Simulation summary

Within HSE, TiNb₂B₄ (Immm) is found to have a unit cell volume (Z = 2) of 140.8 Å³. Al₈P₄As₃Sb (P3m1) was studied in r²SCAN-L, where its unit cell volume equals 355.9 Å³, its number of formula units Z equals 1 and its volume per atom equals 22.25 Å³. hexagonal tungsten monocarbide (P6̄m2) was studied in WC, where its unit cell volume equals 20.66 Å³ and its number of atoms in the cell equals 2. Lu₂NO (R3̄m) was studied in MS2, where its cell volume V (hexagonal axes, 12 atoms) equals 154.3 Å³.